Calculated properties

compound & symmetry & system & theory & remark & result \\
\hline
cubic Li2PbPd & No. 216 & - & r2SCAN & - & states at Fermi level with spin-orbit coupling 0.34 per eV per atom \\
Sc5PdGe4 & P4/mmm & - & HSE12+SOC & - & volume 18.6 Å³ per atom \\
antiperovskite CLa3Pb & - & - & r2SCAN & - & resistivity rise at 300 K 0.36 % per K; resistivity at 77 K 17 μΩ cm; resistivity of 8nm wire along best of three axes at 300 K 120 μΩ cm; current weighted mean free path at 300 K 2.8 nm; Drude lifetime at 300 K 5.8 fs; electronic thermal conductivity by Wiedemann Franz at 300 K 7.6 W/(m K) \\
orthorhombic AsO5V & No. 62 & free carriers (electrons) & r2SCAN with spin–orbit coupling & The electrons are so heavy that they may hop rather than move in bands, which the calculation assumes & highest power factor over relaxation time (300 K) 9.2 ×10¹⁰ W/(m K² s); highest power factor over relaxation time (600 K) 12 ×10¹⁰ W/(m K² s); highest power factor over relaxation time (900 K) 12 ×10¹⁰ W/(m K² s) \\